Calculated properties

[PBE+D3(BJ)] In3P2Sb (P3m1): cell volume = 169.9 Å³, number of formula units Z = 1